Ir3PdNi4 in No. 25; HSE06; calculated band gap: 0.00 eV
MgHgGe2P4 in No. 82; r2SCANh; calculated band gap: 1.87 eV
LaAlN2 in No. 122; HSE06; calculated band gap: 3.23 eV
AgAuCu4 in C2/m; r²SCAN; calculated band gap: 0.00 eV
LiYCdBr6 in No. 163; HSE06; calculated band gap: 4.49 eV
Hf2ZrO in Cc, +0.5% biaxial strain in the (001) plane; PBEsol; calculated band gap: 0.00 eV
CaAg6Ge2 in No. 123, +2% biaxial strain in the (001) plane; LDA; calculated band gap: 0.00 eV
Cs3TcN3 in C2/m; HSE06; calculated band gap: 1.75 eV
Fr2AgGaCl6 in No. 225; HSE06; calculated band gap: 2.34 eV
Hf2TaS3Te3 in No. 156; HSE06; calculated band gap: 0.00 eV
Ba2Zn4InSn3 in P-4m2; r²SCAN; calculated band gap: 0.00 eV
CaLa2O4 in No. 227; r²SCAN; calculated band gap: 4.32 eV
LuCrO4 in No. 141; PBEsol; calculated band gap: 0.00 eV
CuZnAlSe3 in No. 8; HSE06; calculated band gap: 1.13 eV
CrP2O6 in C2/c; HSE06; calculated band gap: 3.33 eV
Fe3Co2Sn3 in No. 160, at 3 GPa; PBEsol; calculated band gap: 0.00 eV